Calculated properties

We ran r2SCAN meta-GGA on chalcopyrite InGaP2 (I-42d) and found that its average LO phonon energy is 44 meV.
We ran r2SCAN+D3(BJ) on silicon(IV) chloride (SiCl4) (I-43m) and found that its direction-averaged hole mass mh (harmonic mean) is 2.098 m_0 and its median energy of optical excitations is 11.09 eV.
We ran r2SCAN meta-GGA on CuHg2BS4 (I-4) and found that its length of lattice vector a is 5.495 Å, its length of lattice vector c is 10.19 Å, its crystal density is 6.519 g/cc, its average distance from each atom to its closest neighbor is 2.146 Å, its shortest S–neighbor distance in the first coordination shell is 1.943 Å and its longest center-to-vertex distance in the S coordination polyhedron is 1.943 Å.
When VZn3 (Cmcm) is calculated with PBEsol+DMFT, the long-time d-shell moment in the paramagnet (maximum over sites) is 1.123 μ_B, the largest instantaneous d-electron local moment is 2.268 μ_B and the quasiparticle mass enhancement is 2.174.
When 4H-zinc(II) sulfide (under uniaxial strain of +2% in the [11-20] direction, other dimensions fixed) is calculated with DFT (PBEsol), the frequency of the lowest Γ-point optical mode (negative values denote imaginary frequencies) is 55.53 cm⁻¹, the average high-frequency dielectric constant is 6.070 and the direction-averaged n(0) is 2.464. Experiment gives unstrained ZnS (ZnS type) an electronic permittivity of 5.07. Experiment gives unstrained ZnS (phase not stated) a refractive index of 2.356 (298 K).
When SrSe2O5 (P-1) is calculated with r2SCAN + SOC, the spin splitting of the valence band is 0.00 meV, the valence-band spin-splitting coefficient α is 0.00 eV Å, the energy separation of the spin-split conduction bands is 0.00 meV and the conduction-band spin-splitting coefficient α is 0.00 eV Å.
When Sr2PdAuP2 (P-6m2) is calculated with r2SCAN meta-GGA, the principal EFG component Vzz at the Sr site is -2.03 ×10²¹ V/m², the quadrupole asymmetry parameter for strontium is 0.00, the abs(CQ) for Sr is 15.0 MHz and the highest-frequency Sr NQR line is 2.49 MHz.
We ran r2SCAN meta-GGA on C14 PrMn2 (P63/mmc) and found that its net magnetic moment excluding 4f moments is 0.09 μB per formula unit, its magnetization excluding 4f moments is 0.016 T and its Fermi-level spin polarization in percent (4f moments excluded) is -41.
We ran r2SCAN meta-GGA on FeCo4Al3 (P4/mmm) and found that its magnetisation μ0M is 0.70 T and its spin polarization at the Fermi level is 45 %.
We ran HSE06 hybrid DFT on NaSbBr4 (C2/c) and found that its calculated direct band gap is 3.42 eV, its bandgap calculated with spin–orbit coupling (SOC) is 3.28 eV and its calculated minimum direct band gap with spin-orbit coupling is 3.28 eV.
When Y2RuIrAl (Imm2) is calculated with r2SCAN meta-GGA, the calculated VBM–CBM gap is 0.00 eV.
When As2Ga2S3Te3 (R3m) (+1% biaxial strain in the (0001) plane) is calculated with HSE06 hybrid DFT (remark: doubtful: the average over energy may be far from the value at the Fermi level itself, and can even change the other way), the density of states within about 0.2 eV of the Fermi energy is 0.057 states/eV per atom.
We ran r2SCAN with HSE06 band edges on Ca vacancy in Ca2BiO2(AsO4) (Cmc21) and found that its unpaired electron number in the q = +2 state is 2, its unpaired electron number in the q = +1 state is 1, its unpaired electron number in the q = 0 state is 0.00, its unpaired electron number in the q = -1 state is 1 and its unpaired electron number in the q = -2 state is 0.00.
When TiTaMoIr (F-43m) is calculated with rMS-RPBEl, the average volume per atom is 15.6 Å3/atom.
When Fe13Ge3 (Pm-3m) (under uniaxial strain of +0.75% in the [110] direction) is calculated with CHGNet 0.3.0 (machine-learned potential), the total energy per atom referenced to zero strain is -0.365 meV/atom and the uniaxial stress (tension positive) is -0.911 GPa.
We ran r2SCAN meta-GGA on NiRuP6 (C2/m) and found that its abs(CQ) for Ru is 12.1 MHz and its highest-frequency Ru NQR line is 3.63 MHz.
When Sc3I7Br (P3m1) is calculated with r2SCAN+rVV10, the density of states at the Fermi level is 0.38 per eV per atom.
We ran r2SCAN+U+rVV10 on FeVCl6 (C2/c) and found that its effective hole mass parallel to b is 7.7 m_0 and its hole eff. mass (21° from a) is 45 m_0.
We ran HSE06 hybrid DFT on Gd3YO6 (R-3) and found that its calculated direct band gap is 5.52 eV and its bandgap calculated with spin–orbit coupling (SOC) is 5.51 eV.
We ran r2SCAN meta-GGA on ordered Zr0.5Ti0.5Cr2 (P-3m1) and found that its Cr–Cr nearest-neighbor distance is 2.41 Å, its distance between the nearest titanium and chromium atoms is 2.75 Å and its distance between the nearest zirconium and chromium atoms is 2.94 Å.
We ran DFT (PBEsol) on LaScGe (I4/mmm) and found that its average volume per atom is 24.8 Å3/atom.
We ran AM05 on Al3BAs3Sb (P3m1) and found that its average volume per atom is 22.1 Å3/atom.
We ran r2SCAN meta-GGA on La5AlGe2 (I4/mcm) and found that its Ge–Ge nearest-neighbor distance is 2.79 Å, its distance between the nearest lanthanum and germanium atoms is 3.14 Å and its distance between the nearest lanthanum and aluminum atoms is 3.37 Å.
When La2Ir4GeSb3 (P-4m2) is calculated with r2SCAN meta-GGA, the shear modulus G is 45.8 GPa, the Young's modulus E is 125 GPa, the Poisson's ratio (μ) is 0.36, the crystal density is 11.7 g/cc, the incompressibility K is 146 GPa and the universal elastic anisotropy index is 0.26.
When FrRb2F3 (Immm) is calculated with r2SCAN meta-GGA, the conduction-band effective mass is 0.42 m_0.
When MgPd5Al6 (Cmmm) is calculated with r2SCAN meta-GGA, the density of states at the Fermi level is 0.26 per eV per atom.
When p-type transport in orthorhombic praseodymium orthoborate is calculated with r2SCAN + SOC, the thermoelectric power at 900 K and a carrier density of 1e+18 cm⁻³ is 768 μV/K, the thermoelectric power at 900 K and a carrier density of 1e+19 cm⁻³ is 569 μV/K, the thermoelectric power at 900 K and a carrier density of 1e+20 cm⁻³ is 372 μV/K and the thermoelectric power at 900 K and a carrier density of 1e+21 cm⁻³ is 180 μV/K.
We ran HSE06+D3 on ZrSnSe4 (Imm2) (temperature: 300) and found that its κL,c (300 K, BTE, HSE06) is 1.28 W/mK.
When hafnium diantimonide (HfSb2) (P4/nmm) is calculated with r2SCAN+SOC, the calculated VBM–CBM gap is 0.00 eV.
When CaS2O3·6H2O (P-1) is calculated with r2SCAN+rVV10, the calculated VBM–CBM gap is 4.80 eV.
We ran r2SCAN meta-GGA on LaTiVO6 (P3) and found that its principal EFG component Vzz at the La site is -7.50 ×10²¹ V/m², its quadrupole asymmetry parameter for lanthanum is 0.00, its abs(CQ) for La is 37.3 MHz, its highest-frequency La NQR line is 8.00 MHz, its principal EFG component Vzz at the Ti site is 2.44 ×10²¹ V/m² and its quadrupole asymmetry parameter for titanium is 0.00.
When LaB2O4F (Pbca) is calculated with HSE06 hybrid DFT, the calculated direct band gap is 7.65 eV and the bandgap calculated with spin–orbit coupling (SOC) is 7.62 eV.